First-principles data

Formula & Space group & Functional & Volume of the conventional unit cell [Å³] & Number of atoms in the cell & Volume per atom [Å³] \\
\hline
ScCuO2 & C2/m & r2SCAN meta-GGA & 101.7 & 8 & 12.71 \\